Formula; Space group; Functional; Remark; Energy of mixing from Ca and Li in the Fm-3m structure [meV/atom]
intermetallic LiCa; P4/mmm, no. 123; PET-OMAD-S (machine-learned potential); doubtful: the cell and its end members may not have kept one structure; 14.61